formula & space group & system & method & E$_{ads}$(N) from RPBE [eV] \\
\hline
orthorhombic Cu2 Ge3 Hf3 & Cmcm, orthorhombic & (1 3 0)-oriented surface & RPBE & -2.51 \\